r²SCAN + spin-orbit coupling run on Hg3Se2S in No. 9, free carriers (electrons) (remark: The undoped crystal's own electrons and holes change the coefficient by 10 μV/K or more up to 10¹⁸ per cm³ at 300 K, up to 10¹⁹ at 600 K and up to 10¹⁹ at 900 K, and the second set's often at heavier doping and lower temperature too. Those values hang on the gap, and on giving electrons and holes the same relaxation time. r2SCAN can close a real gap. HSE06 gives these bands no gap) finished: Seebeck coefficient at 600 K (doping 1e+18 per cm³) = -47 μV/K, Seebeck coefficient at 600 K (doping 1e+19 per cm³) = -74 μV/K, Seebeck coefficient at 600 K (doping 1e+20 per cm³) = -45 μV/K
HSE06 + spin-orbit coupling run on Ag3Sn2Ge3P6 in No. 217, free carriers (electrons) finished: Seebeck coefficient at 600 K (doping 1e+18 per cm³) = -275 μV/K, Seebeck coefficient at 600 K (doping 1e+19 per cm³) = -350 μV/K, Seebeck coefficient at 600 K (doping 1e+20 per cm³) = -182 μV/K, Seebeck coefficient at 600 K (doping 1e+21 per cm³) = -70 μV/K
HSE06 + spin-orbit coupling run on LaCuZnP2 in No. 156, hole transport finished: Seebeck coefficient at 600 K (doping 1e+18 per cm³) = 342 μV/K, Seebeck coefficient at 600 K (doping 1e+19 per cm³) = 349 μV/K, Seebeck coefficient at 600 K (doping 1e+20 per cm³) = 180 μV/K, Seebeck coefficient at 600 K (doping 1e+21 per cm³) = 74 μV/K
r²SCAN + spin-orbit coupling run on RbSbBrF3 in P-1, electrons finished: Seebeck coefficient at 600 K (doping 1e+18 per cm³) = -617 μV/K, Seebeck coefficient at 600 K (doping 1e+19 per cm³) = -420 μV/K, Seebeck coefficient at 600 K (doping 1e+20 per cm³) = -232 μV/K, Seebeck coefficient at 600 K (doping 1e+21 per cm³) = -86 μV/K
hybrid DFT (HSE06) run on praseodymium oxysulfide in No. 164, hole transport finished: Seebeck coefficient at 600 K (doping 1e+18 per cm³) = 696 μV/K, Seebeck coefficient at 600 K (doping 1e+19 per cm³) = 497 μV/K, Seebeck coefficient at 600 K (doping 1e+20 per cm³) = 301 μV/K, Seebeck coefficient at 600 K (doping 1e+21 per cm³) = 117 μV/K
HSE06 + spin-orbit coupling run on Mg2InPN4 in Pmn21, holes finished: Seebeck coefficient at 600 K (doping 1e+18 per cm³) = 735 μV/K, Seebeck coefficient at 600 K (doping 1e+19 per cm³) = 537 μV/K, Seebeck coefficient at 600 K (doping 1e+20 per cm³) = 339 μV/K, Seebeck coefficient at 600 K (doping 1e+21 per cm³) = 149 μV/K
r²SCAN + spin-orbit coupling run on BiSb3S6 in No. 11, free carriers (electrons) (remark: The undoped crystal's own electrons and holes change the coefficient by 10 μV/K or more up to 10¹⁸ per cm³ at 900 K, and the second set's often at heavier doping and lower temperature too. Those values hang on the gap, and on giving electrons and holes the same relaxation time. r2SCAN usually makes a gap too narrow. HSE06 gives these bands a gap of 1.24 eV) finished: Seebeck coefficient at 600 K (doping 1e+18 per cm³) = -515 μV/K, Seebeck coefficient at 600 K (doping 1e+19 per cm³) = -318 μV/K, Seebeck coefficient at 600 K (doping 1e+20 per cm³) = -138 μV/K
r²SCAN + spin-orbit coupling run on RbZnBP2O8 in No. 2, hole transport (remark: The holes are so heavy that they may hop rather than move in bands, which the calculation assumes) finished: Seebeck coefficient at 600 K (doping 1e+18 per cm³) = 845 μV/K, Seebeck coefficient at 600 K (doping 1e+19 per cm³) = 647 μV/K, Seebeck coefficient at 600 K (doping 1e+20 per cm³) = 448 μV/K, Seebeck coefficient at 600 K (doping 1e+21 per cm³) = 250 μV/K
HSE06 + spin-orbit coupling run on Ba4Ti3O10 in No. 139, free carriers (electrons) finished: Seebeck coefficient at 600 K (doping 1e+18 per cm³) = -597 μV/K, Seebeck coefficient at 600 K (doping 1e+19 per cm³) = -399 μV/K, Seebeck coefficient at 600 K (doping 1e+20 per cm³) = -204 μV/K, Seebeck coefficient at 600 K (doping 1e+21 per cm³) = -57 μV/K
r²SCAN + spin-orbit coupling run on barite-type potassium perchlorate, free carriers (electrons) finished: Seebeck coefficient at 600 K (doping 1e+18 per cm³) = -518 μV/K, Seebeck coefficient at 600 K (doping 1e+19 per cm³) = -322 μV/K, Seebeck coefficient at 600 K (doping 1e+20 per cm³) = -143 μV/K
HSE06 + spin-orbit coupling run on RbLiBr2 in No. 63, free carriers (electrons) finished: Seebeck coefficient at 600 K (doping 1e+18 per cm³) = -457 μV/K, Seebeck coefficient at 600 K (doping 1e+19 per cm³) = -263 μV/K, Seebeck coefficient at 600 K (doping 1e+20 per cm³) = -100 μV/K
HSE06 + spin-orbit coupling run on Ca2AgScTe4 in No. 10, hole transport finished: Seebeck coefficient at 600 K (doping 1e+18 per cm³) = 524 μV/K, Seebeck coefficient at 600 K (doping 1e+19 per cm³) = 330 μV/K, Seebeck coefficient at 600 K (doping 1e+20 per cm³) = 157 μV/K, Seebeck coefficient at 600 K (doping 1e+21 per cm³) = 63 μV/K
r²SCAN + spin-orbit coupling run on ZnGaSnSb3 in No. 44, free carriers (electrons) (remark: The undoped crystal's own electrons and holes change the coefficient by 10 μV/K or more up to 10¹⁹ per cm³ at 300 K, up to 10¹⁹ at 600 K and up to 10²⁰ at 900 K, and the second set's often at heavier doping and lower temperature too. Those values hang on the gap, and on giving electrons and holes the same relaxation time. r2SCAN can close a real gap) finished: Seebeck coefficient at 600 K (doping 1e+18 per cm³) = -113 μV/K, Seebeck coefficient at 600 K (doping 1e+19 per cm³) = -154 μV/K, Seebeck coefficient at 600 K (doping 1e+20 per cm³) = -139 μV/K
HSE06 + spin-orbit coupling run on Mg2TeSe in No. 122, hole transport finished: Seebeck coefficient at 600 K (doping 1e+18 per cm³) = 685 μV/K, Seebeck coefficient at 600 K (doping 1e+19 per cm³) = 487 μV/K, Seebeck coefficient at 600 K (doping 1e+20 per cm³) = 297 μV/K, Seebeck coefficient at 600 K (doping 1e+21 per cm³) = 132 μV/K
HSE06 + spin-orbit coupling run on clinometaborite (metaboric acid), free carriers (electrons) finished: Seebeck coefficient at 600 K (doping 1e+18 per cm³) = -519 μV/K, Seebeck coefficient at 600 K (doping 1e+19 per cm³) = -324 μV/K, Seebeck coefficient at 600 K (doping 1e+20 per cm³) = -152 μV/K, Seebeck coefficient at 600 K (doping 1e+21 per cm³) = -71 μV/K
HSE06 + spin-orbit coupling run on γ-Si3N4 in Fd-3m, electrons finished: Seebeck coefficient at 600 K (doping 1e+18 per cm³) = -556 μV/K, Seebeck coefficient at 600 K (doping 1e+19 per cm³) = -360 μV/K, Seebeck coefficient at 600 K (doping 1e+20 per cm³) = -174 μV/K, Seebeck coefficient at 600 K (doping 1e+21 per cm³) = -51 μV/K
HSE06 + spin-orbit coupling run on T-yttrium niobate, free carriers (electrons) finished: Seebeck coefficient at 600 K (doping 1e+18 per cm³) = -793 μV/K, Seebeck coefficient at 600 K (doping 1e+19 per cm³) = -594 μV/K, Seebeck coefficient at 600 K (doping 1e+20 per cm³) = -396 μV/K, Seebeck coefficient at 600 K (doping 1e+21 per cm³) = -200 μV/K
HSE06 + spin-orbit coupling run on Ba2Mg2P3 in C2/m, holes finished: Seebeck coefficient at 600 K (doping 1e+18 per cm³) = 596 μV/K, Seebeck coefficient at 600 K (doping 1e+19 per cm³) = 398 μV/K, Seebeck coefficient at 600 K (doping 1e+20 per cm³) = 203 μV/K, Seebeck coefficient at 600 K (doping 1e+21 per cm³) = 24 μV/K
r²SCAN + spin-orbit coupling run on MgTiTeO6 in No. 163, hole transport (remark: The holes are so heavy that they may hop rather than move in bands, which the calculation assumes) finished: Seebeck coefficient at 600 K (doping 1e+18 per cm³) = 882 μV/K, Seebeck coefficient at 600 K (doping 1e+19 per cm³) = 684 μV/K, Seebeck coefficient at 600 K (doping 1e+20 per cm³) = 485 μV/K, Seebeck coefficient at 600 K (doping 1e+21 per cm³) = 286 μV/K
HSE06 + spin-orbit coupling run on CaTe3O8 in No. 15, hole transport finished: Seebeck coefficient at 600 K (doping 1e+18 per cm³) = 732 μV/K, Seebeck coefficient at 600 K (doping 1e+19 per cm³) = 534 μV/K, Seebeck coefficient at 600 K (doping 1e+20 per cm³) = 335 μV/K, Seebeck coefficient at 600 K (doping 1e+21 per cm³) = 133 μV/K
r²SCAN + spin-orbit coupling run on Ca4Bi6O13 in Amm2, holes finished: Seebeck coefficient at 600 K (doping 1e+18 per cm³) = 701 μV/K, Seebeck coefficient at 600 K (doping 1e+19 per cm³) = 504 μV/K, Seebeck coefficient at 600 K (doping 1e+20 per cm³) = 310 μV/K, Seebeck coefficient at 600 K (doping 1e+21 per cm³) = 138 μV/K
r²SCAN + spin-orbit coupling run on BaThBr6 in No. 51, free carriers (electrons) (remark: The electrons are so heavy that they may hop rather than move in bands, which the calculation assumes) finished: Seebeck coefficient at 600 K (doping 1e+18 per cm³) = -781 μV/K, Seebeck coefficient at 600 K (doping 1e+19 per cm³) = -583 μV/K, Seebeck coefficient at 600 K (doping 1e+20 per cm³) = -385 μV/K, Seebeck coefficient at 600 K (doping 1e+21 per cm³) = -187 μV/K
HSE06 + spin-orbit coupling run on LaMg3Bi3 in No. 148, free carriers (electrons) finished: Seebeck coefficient at 600 K (doping 1e+18 per cm³) = -158 μV/K, Seebeck coefficient at 600 K (doping 1e+19 per cm³) = -462 μV/K, Seebeck coefficient at 600 K (doping 1e+20 per cm³) = -283 μV/K, Seebeck coefficient at 600 K (doping 1e+21 per cm³) = -90 μV/K
HSE06 + spin-orbit coupling run on Ba4P2O in No. 64, hole transport finished: Seebeck coefficient at 600 K (doping 1e+18 per cm³) = 692 μV/K, Seebeck coefficient at 600 K (doping 1e+19 per cm³) = 494 μV/K, Seebeck coefficient at 600 K (doping 1e+20 per cm³) = 301 μV/K, Seebeck coefficient at 600 K (doping 1e+21 per cm³) = 129 μV/K